formula & space group & case & functional & remark & result \\
\hline
Al2 In1 Pd1 Sc4 & R-3m, no. 166 & - & DFT-r2SCAN & - & dNN(Sc–Pd) 2.82 angstrom; dNN(Sc–Al) 2.88 angstrom; dNN(Sc–In) 3.00 angstrom \\
Sc2Mn2Ga2C & C2/m & (100) surface, 13.0 Å film & DFT-r2SCAN & doubtful & highest spin moment of any atom 3.672 Bohr magnetons \\
Bi3 C2 Sc6 & I4/mmm, no. 139 & (101) surface, 4.3 Å thick layer & DFT-r2SCAN & - & mean nearest-neighbour distance 2.370 angstrom; extent of the slab's atomic coordinates along the surface normal 3.131 angstrom; minimum interatomic distance 2.088 angstrom \\
bulk Janus 3R-MoSeS & - & - & r2SCAN+rVV10 & - & K/μ 1.44; longitudinal sound velocity 4.19 km/s; transverse speed of sound 2.52 km/s; mean sound speed 2.79 km/s; θD 310 K; κL,min 0.72 W/(m K) \\
Ga2TaSbO8 & Cmmm & at 6 GPa & DFT-PBEsol & - & calculated minimum direct energy gap 1.774 eV \\
O7 Ru2 Sr2 & Fd-3m, no. 227 & - & DFT-r2SCAN & - & G 87.0 GPa; tensile modulus 221 GPa; negative ratio of transverse to axial strain 0.27; density ρ 5.71 g/cc; bulk modulus B 162 GPa; A^U 0.19 \\
Ni2GeSi & P4/nmm & -3% biaxial strain in the (001) plane & TASK & doubtful & N(E) within ~0.2 eV of EF 0.266 states/eV per atom \\
Al4 Ba1 Pd2 Sr1 & Amm2, no. 38 & - & DFT-r2SCAN & - & elastic constant C44 21.2 GPa; elastic constant C55 23.5 GPa; elastic constant C66 53.8 GPa \\
Sr3Al2Si2 & Immm & - & DFT-r2SCAN & metallic, and in good metals electrons carry most of the heat & electronic heat conductivity λe at 300 K by the Wiedemann–Franz–Lorenz law 13 W/(m K); K/μ 1.35; longitudinal sound velocity 5.37 km/s; transverse speed of sound 3.28 km/s; mean sound speed 3.62 km/s; θD 355 K; κL,min 0.72 W/(m K) \\
Cd1 Pd5 & P4/mmm, no. 123 & - & DFT-PBEsol & - & C33 209.3 GPa; C44 85.65 GPa; Voigt-Reuss-Hill Poisson ratio ν_VRH 0.383; polycrystalline longitudinal elastic wave velocity vl 4.505 km/s; shear sound speed (polycrystalline) 1.959 km/s; Debye temperature from elastic wave velocities 266.1 K \\
Ba4 Bi3 F17 & P1, no. 1 & - & r2SCAN shifted to the HSE06 gap + SOC & - & absorption threshold for vertical transitions at α = 1 μm⁻¹ 5.50 eV; calculated offset of the absorption onset above the band gap 0.02 eV; absorption threshold for vertical transitions at α = 10 μm⁻¹ 5.63 eV; absorption coefficient at 589 nm from direct transitions 0.00 per μm; theoretical maximum power conversion efficiency of a 0.5 μm thick solar cell from direct absorption 0.0 % \\
Br4 K2 Np1 O2 & C2/m, no. 12 & - & r2SCAN+rVV10 & - & dNN(Np–O) 1.75 angstrom; dNN(Np–Br) 2.81 angstrom; dNN(K–Br) 3.36 angstrom \\